Computed values

When a neutral vacancy on the I sublattice (site 2 of 3) in triclinic CuI3 (space group P-1, No. 2) (32-atom cell) is calculated with r²SCAN, the electronic DOS in a window of about ±0.4 eV centered on the Fermi energy is 0.571 states/eV per atom. When triclinic CuRuO(AsO4) (space group P-1, No. 2) is calculated with r²SCAN, the cell volume per atom is 11 Å³/atom. We ran HSE on the (0 0 1) facet of tetragonal CrMoO4F (space group P4/nmm, No. 129) (top layer CrO4F, then 2 Mo, from the bulk band edges) and found that its surface electron affinity (EA) is 4.2 eV. We ran r²SCAN on tetragonal Fr3Mg2F7 (space group I4/mmm, No. 139) and found that its electron mass m* in the basal (ab) plane is 0.41 m_0 and its conduction-band effective mass along c is 0.46 m_0. When tetragonal SrRuO3 (SRO) (space group I4/mcm, No. 140) is calculated with r²SCAN, the logarithmic volume derivative of the magnetic moment is 0.14. We ran HISS on the (0001) facet of hexagonal Hf3ZrIn3 (space group P63/m, No. 176) (10.0 Å film) and found that its work function is 4.3 eV. When holes in the valence band of monoclinic Sr5CaO6 (space group C2/m, No. 12) is calculated with r²SCAN+SOC, the Seebeck coefficient S at T = 600 K and doping concentration 1e+18 cm⁻³ is 826 uV/K, the Seebeck coefficient S at T = 600 K and doping concentration 1e+19 cm⁻³ is 628 uV/K, the Seebeck coefficient S at T = 600 K and doping concentration 1e+20 cm⁻³ is 431 uV/K and the Seebeck coefficient S at T = 600 K and doping concentration 1e+21 cm⁻³ is 240 uV/K. We ran r²SCAN+rVV10 on tetragonal LaZrSb (space group P4/nmm, No. 129) and found that its absorption cross section per unit volume of a small sphere in water from 400 to 700 nm is 15 μm²/μm³ and its absorption cross section per unit volume of a small sphere in water from 700 to 1350 nm is 7.3 μm²/μm³. When Rh4PdIn5 (space group P4/mmm) is calculated with r²SCAN, the ħω_p (intraband, unscreened) is 4.76 eV, the lowest unscreened intraband plasma energy over electric-field directions is 4.62 eV, the first (lowest) plasmon energy is 12.30 eV, the negative of the ratio of the real to the imaginary part of the permittivity at 633 nm is 0.10, the solar absorptance at zero transmittance is 43 % and the fraction of daylight transmitted by a 10-nm-thick film is 36 %. When orthorhombic Sc4Ni13C4 (space group Cmmm, No. 65) is calculated with r²SCAN, the Im ε_inter at ħω = 3 eV is 13 and the Im ε_inter at ħω = 5 eV is 6.9. When orthorhombic GeO2 (germanium dioxide) (space group Ima2, No. 46) is calculated with GGA-PBEsol, the lowest optical phonon frequency at Γ (imaginary shown as negative) is 74.65 1/cm. When Ni on V's site in SrVO2(SeO3)F (space group Pbca) is calculated with HSE, the double donor level (+1/+2) above Ev is 0.42 eV, the double donor level (+1/+2) below Ec is 4.07 eV, the donor level (0/+1) above Ev is 1.52 eV, the donor level (0/+1) below Ec is 2.96 eV, the transition level (−2/0) above Ev is 3.12 eV and the transition level (−2/0) below Ec is 1.37 eV. When tetragonal Cu3Au12Al (space group P4/mmm, No. 123) is calculated with r²SCAN, the DOS at EF with SOC is 0.32 per eV per atom. When orthorhombic Pd6CuIn5 (space group Immm, No. 71) is calculated with r²SCAN, the R(450 nm) is 38 %, the R(550 nm) is 44 %, the R(633 nm) is 65 % and the R(650 nm) is 69 %. When ZrGeO4(001) (I41/a)/SiO2(001) (I-42d) is calculated with r²SCAN+rVV10, the shortest nearest-neighbor distance across the interface is 1.67 Å and the interface dipole Δ is -1.88 eV. We ran r²SCAN on tetragonal Sc2Mg2Zr (space group I4/mmm, No. 139) and found that its volumetric mass density is 3.25 g/cm³, its E_hull (compound itself excluded from the hull) is 2 meV atom⁻¹, its cohesion energy is 3.47 eV/atom and its total density of states (TDOS) at EF is 0.76 per eV per atom.